crystal	space group	system	functional	remark	result
Nb<sub>4</sub>GeSe<sub>8</sub>	P-1	neutral Ge-on-Nb antisite (site 1 of 2), 26-atom supercell	r²SCAN+rVV10	-	density of states within about 0.4 eV of the Fermi level 0.394 states/eV per atom
zirconium titanium oxide (ZrTi<sub>2</sub>O)	Imma	-	r²SCAN+D3(BJ)-ATM	doubtful: the cells may differ in a second way, such as a distortion that only some of them made, so their differences needn't come from the stated change	density of states within about 0.4 eV of the Fermi level 0.551 states/eV per atom; energy of mixing from Zr3O and Ti3O in the R-3c structure -35.46 meV/atom
scandium selenide (Sc<sub>2</sub>Se)	Pnma	-	HSE06	-	density of states within about 0.4 eV of the Fermi level 0.626 states/eV per atom
MnSe	P63/mmc	spins up-up-down-down	LDA	-	density of states within about 0.4 eV of the Fermi level 0.974 states/eV per atom; largest spin moment on one atom 2.816 μB; energy relative to the parallel start -27.71 meV per Mn atom
Sc-Zr-Ru-Ag compound ScZrRuAg	P4mm	neutral vacant Ru site, 32-atom supercell	PBEsol	-	density of states within about 0.4 eV of the Fermi level 0.810 states/eV per atom
TaWSe<sub>3</sub>Te	Imm2	neutral Cu interstitial, 24-atom supercell	HSE03	-	density of states within about 0.4 eV of the Fermi level 0.216 states/eV per atom
Ca5Ge3O	Fmmm	Co substituting for Ge (8-fold site), 1 in 12	r²SCAN+rVV10	-	density of states within about 0.4 eV of the Fermi level 0.450 states/eV per atom; spin polarisation near the Fermi level -2.49 %; net spin moment of the cell 4.732 μB; largest spin moment on one atom 2.038 μB
hafnium tantalum ruthenium nitride (Hf<sub>3</sub>Ta<sub>2</sub>RuN<sub>6</sub>)	P3m1	-	AM05	-	density of states within about 0.4 eV of the Fermi level 0.326 states/eV per atom
Sr3Nb2TiO9	P-3m1	-	HISS	-	density of states within about 0.4 eV of the Fermi level 0.187 states/eV per atom
Ag-Cu compound AgCu<sub>2</sub>	C2/m	neutral vacant Cu site (site 3 of 3), 36-atom supercell	HSE12s	-	density of states within about 0.4 eV of the Fermi level 0.239 states/eV per atom
hafnium germanide (Hf<sub>10</sub>Ge<sub>7</sub>)	P-31m	neutral vacant Ge site (12-fold site), 34-atom supercell	r²SCAN+rVV10	-	density of states within about 0.4 eV of the Fermi level 0.597 states/eV per atom
SrMg5Zn2	Immm	Cu substituting for Mg (10-fold site), 1 in 15	r2SCAN	-	density of states within about 0.4 eV of the Fermi level 0.454 states/eV per atom